As measured, KCa12Si4O18(SO4)2F (R-3m) has a density of 2.92 g/cm³ (nabimusaite, trigonal, directly measured). When nabimusaite (KCa$_{12}$Si$_{4}$O$_{18}$(SO$_{4}$)$_{2}$F) is calculated with r2SCAN, the distance to the convex hull is 0.0 meV/atom, the cohesive energy is 5.80 eV atom⁻¹ and the density ρ is 3.08 g/cc.
When Mg$_{2}$Pd$_{8}$Zn (P4/mmm, no. 123) is calculated with r2SCAN, the interband imaginary permittivity ε″ at 0.5 eV is 83, the interband imaginary permittivity ε″ at 0.75 eV is 73, the interband imaginary permittivity ε″ at 1 eV is 44, the interband imaginary permittivity ε″ at 1.25 eV is 30, the interband imaginary permittivity ε″ at 1.5 eV is 21 and the interband imaginary permittivity ε″ at 2 eV is 17.
When Sr2MgAl2 (Immm) is calculated with r2SCAN, the plasma energy is 3.73 eV, the v$_{F}$,rms is 5.40 ×10⁵ m/s, the figure of merit ρ$_{0λ}$ is 20.5 ×10⁻¹⁶ Ω m², the minimum plasma frequency is 2.32 eV, the plasma frequency along the direction where it is highest is 4.54 eV and the resistivity–mean free path product along the best axis is 14.6 ×10⁻¹⁶ Ω m².
We ran r²SCAN with spin–orbit coupling on n-type conduction in SrLa$_{4}$ON$_{4}$ (I4/m, no. 87) (remark: The undoped crystal's own electrons and holes change the coefficient by 10 μV/K or more up to 10¹⁸ per cm³ at 600 K and up to 10¹⁹ at 900 K, and the second set's often at heavier doping and lower temperature too. Those values hang on the gap, and on giving electrons and holes the same relaxation time. r2SCAN usually makes a gap too narrow. HSE06 gives these bands a gap of 1.31 eV) and found that its maximum PF/τ at 300 K is 11 ×10¹⁰ W/(m K² s), its maximum PF/τ at 600 K is 31 ×10¹⁰ W/(m K² s) and its maximum PF/τ at 900 K is 51 ×10¹⁰ W/(m K² s).
We ran r2SCAN on SrLaAgS$_{3}$ (C2/m, no. 12) (remark: doubtful) and found that its hole eff. mass (directional harmonic avg.) is 0.537 m₀.
When the (100) surface of LaPd2O4 (I41/a) is calculated with r2SCAN, the work function is 5.68 eV.
When YGaIrO$_{6}$ (P$\bar{3}$1c, no. 163) is calculated with r2SCAN, the occupation n_4d per Y atom is 1.0, the yttrium 4d band centre (filled states only, valence band top at zero) is -3.49 eV, the occupation n_4s per Ga atom is 0.5, the gallium 4s band centre (filled states only, valence band top at zero) is -5.91 eV, the occupation n_4p per Ga atom is 0.7 and the gallium 4p band centre (filled states only, valence band top at zero) is -4.42 eV.
When CaCo$_{6}$Ge$_{6}$ (Immm, no. 71) is calculated with r2SCAN, the occupation n_3d per Co atom is 7.9, the barycentre of the filled part of the Co 3d band referenced to the Fermi energy is -2.29 eV, the occupation n_4s per Ge atom is 1.5, the barycentre of the filled part of the Ge 4s band referenced to the Fermi energy is -9.31 eV, the occupation n_4p per Ge atom is 3.0 and the barycentre of the filled part of the Ge 4p band referenced to the Fermi energy is -4.13 eV.
When antisite Ta on the Al sublattice (TaAl) in AlTaO$_{4}$ (I4$_{1}$md, no. 109) is calculated with r²SCAN with HSE06 band edges, the (+2/+1) charge transition level above the VBM is 3.35 eV, the (+2/+1) charge transition level below the CBM is 0.92 eV, the (+1/0) charge transition level above the VBM is 3.55 eV, the (+1/0) charge transition level below the CBM is 0.73 eV and the (0/−1) charge transition level above the VBM is 3.88 eV.
We ran r²SCAN+rVV10 on AgHg$_{2}$GaSe$_{4}$ (I$\bar{4}$2m, no. 121) and found that its frequency-pressure slope of the highest phonon mode is 7.0 cm-1/GPa, its Grüneisen parameter γ$_{i}$ of the highest-wavenumber mode is 1.66, its lowest mode Grüneisen parameter γ$_{i}$, excluding modes below 50 cm-1 is -0.5 and its bulk modulus B is 57 GPa.
When C6H12CaO12S2 (P-1) is calculated with r²SCAN+rVV10, the effective mass of holes at 8° to the c-axis is 4.4 m₀ and the hole effective mass at 8° from the normal to the bc plane is 32 m₀.
When the (100) surface of SmVO3 (Pnma) is calculated with r²SCAN+U (remark: with the NH3 split), the adsorption energy E$_{ads}$ of NH$_{3}$ on a surface metal or metalloid cation is -1.50 eV.